compound; symmetry; system; functional; remark; mean outward shift of the defect site's first shell of neighbours [Å]; largest shift of a host atom [Å]
Ga6P2As3Sb; Pmm2; neutral P vacancy, periodic cell with 24 atoms; r2SCAN; -; -0.180; 0.835
Cd4HgZnTe6; R3; neutral Hg on the Te site (next to 3 Cd and 1 Zn), periodic cell with 24 atoms; HSE06; -; -0.019; 1.029
V2Se3; C2/m; neutral V vacancy (7-fold site), 30-atom cell; r2SCAN+D3(BJ); doubtful; 0.053; 0.312
Tl2Fe3S4; C2/m; neutral Tl vacancy, periodic cell with 36 atoms; r2SCAN; -; -0.137; 0.380